Calculated properties

r2SCAN+rVV10 run on PaTl2I4Br2 (space group C2/m) finished: electron effective mass along the b axis = 3.9 m_0, electron effective mass at 10° from the normal to the ab plane = 5.3 m_0, effective mass mn* for electrons 10° away from the a axis = 12 m_0
r2SCAN+rVV10 run on UY2K3Te6 (space group C2/m) finished: a-axis electron effective mass = 0.40 m_0, electron effective mass along the b axis = 0.40 m_0, electron effective mass perpendicular to the ab plane = 0.73 m_0
r2SCAN+rVV10 run on CrCsP2OS6 (space group C2) finished: electron effective mass along the b axis = 4.2 m_0, effective mass mn* for electrons 2° away from the a axis = 5.8 m_0, electron effective mass at 2° from the normal to the ab plane = 41 m_0
r2SCAN+rVV10 run on ZnYCsBr6 (space group P312) finished: ab-plane effective electron mass = 0.70 m_0, conduction-band effective mass along c = 1.5 m_0
r2SCAN+rVV10 run on EuCaBr4 (space group P2/m) finished: electron effective mass along the b axis = 0.55 m_0, electron effective mass at 4° from the normal to the ab plane = 0.75 m_0, effective mass mn* for electrons 4° away from the a axis = 1.1 m_0
r2SCAN+rVV10 run on Tl3Ca2NpSe6 (space group C2/m) finished: electron effective mass along the b axis = 3.2 m_0, effective mass mn* for electrons 3° away from the a axis = 5.5 m_0, electron effective mass at 3° from the normal to the ab plane = 11 m_0
r2SCAN run on AgPtS2O8 (space group C2/m) finished: conduction-band effective mass along the bc-plane normal = 2.2 m_0, electron effective mass along the b axis = 2.7 m_0, conduction-band effective mass along c = 28 m_0
r2SCAN run on Li4MgGe2S7 (space group Cc) finished: effective mass mn* for electrons 16° away from the a axis = 1.2 m_0, electron effective mass along the b axis = 1.8 m_0, electron effective mass at 16° from the normal to the ab plane = 2.6 m_0
r2SCAN+rVV10 run on ordered Hg0.25Cd0.75Te (space group P-4m2) finished: ab-plane effective electron mass = 0.071 m_0, conduction-band effective mass along c = 0.073 m_0
r2SCAN+U run on RbBa2VF8 (space group P2/m) finished: effective mass mn* for electrons 2° away from the a axis = 5.0 m_0
r2SCAN+rVV10 run on InBi3S6 (space group R3m) finished: ab-plane effective electron mass = 0.18 m_0, conduction-band effective mass along c = 13 m_0